Computed values

With DFT (PBEsol), we obtain for O6SnSr2Zr [Pmm2] a unit cell volume (10 atoms) of 137.9 Å³ and a volume per atom of 13.79 Å³.
Calculations on Cs2Hg6S7 [P42nm] with BEEF-vdW yield a unit cell volume of 903.9 Å³, a number of atoms in the cell of 30 and a volume per atom of 30.13 Å³.
With vdW-DF2, we obtain for SSeSn4Te4 [P2/m] a unit cell volume of 341.6 Å³, a number of formula units Z of 1 and a volume per atom of 34.16 Å³.
With rigid-ion Morse (force field), we obtain for Al3CrO6 [R3] a unit cell volume (hexagonal axes) of 260.4 Å³ and a number of atoms in the cell of 30.
Calculations on HfN2Sc [P63/mmc] with r2SCAN meta-GGA yield a unit cell volume (8 atoms) of 91.60 Å³ and a volume per atom of 11.45 Å³.
With DFT-LDA, we obtain for OScY3 [Pm-3m] a unit cell volume of 106.6 Å³ and a number of formula units Z of 1.
Calculations on La2Mn3Sn4Zn [P-4m2] with SevenNet-l3i5 (machine-learned potential) (remark: not the ground state) yield a unit cell volume of 235.2 Å³ and a number of formula units Z of 1.
With r²SCAN+D3(BJ)-ATM, we obtain for hexagonal Laves phase Be2V a unit cell volume of 114.0 Å³ and a number of formula units Z of 4.
Calculations on Cl2Fe [C2/m] with rev-vdW-DF2 (remark: not the ground state) yield a unit cell volume (6 atoms) of 123.4 Å³.
With PET-OMat-S (machine-learned potential), we obtain for CuIn4AlTe8 [P-42m] a unit cell volume (14 atoms) of 494.1 Å³ and a volume per atom of 35.29 Å³.
Calculations on Ca11Ga2Mg21Na2O36 [P3m1] with PBE0 yield a unit cell volume of 773.3 Å³ and a number of atoms in the cell of 72.
With DFT (PBEsol), we obtain for HfS8VZr2 [Amm2] a unit cell volume of 540.8 Å³, a number of formula units Z of 2 and a volume per atom of 22.53 Å³.
With r2SCAN meta-GGA, we obtain for CaLaIrCu [P3m1] a unit cell volume of 97.57 Å³ and a number of atoms in the cell of 4.
With r2SCAN meta-GGA, we obtain for HfW4C5 [P63/mmc] a unit cell volume of 214.4 Å³ and a number of atoms in the cell of 20.
With r2SCAN meta-GGA, we obtain for AsSeTe [C2/m] a unit cell volume of 358.8 Å³ and a number of atoms in the cell of 12.
Calculations on zinc-blende BP with WC yield a unit cell volume (8 atoms) of 92.57 Å³.
With HSE06 hybrid DFT, we obtain for Cd3Se3I4 [Pm] a unit cell volume (10 atoms) of 451.7 Å³.
Calculations on Cr8MgGa [P-1] with MACE-MPA-0 (machine-learned potential) yield a unit cell volume of 126.9 Å³ and a number of formula units Z of 1.
With DFT (PBEsol), we obtain for GeSc2Se [Cmcm] a unit cell volume of 306.0 Å³ and a number of atoms in the cell of 16.
Calculations on CdGa20P20S [P3] with r²SCANh yield a unit cell volume of 856.0 Å³ and a number of atoms in the cell of 42.
Calculations on YBr3 [R-3] with r²SCAN+D3(BJ) yield a unit cell volume (hexagonal axes) of 832.3 Å³ and a number of atoms in the cell of 24.
With DFT (PBEsol), we obtain for BN [F-43m] a unit cell volume of 46.94 Å³ and a number of formula units Z of 4.
With PET-OMAD-S (machine-learned potential), we obtain for AlAs2In5Sb4 [Cm] a unit cell volume (Z = 2) of 752.3 Å³.
With DFT-LDA, we obtain for ScInS3 [Cmc21] a unit cell volume of 442.4 Å³ and a number of atoms in the cell of 20.